Pu2CdCuO8 (space group #65) by r²SCAN => E_above_hull 78 meV atom⁻¹, cohesive energy of the solid 4.92 eV/atom, density 8.48 g/cm^3, SOC-corrected formation energy -2.148 eV/atom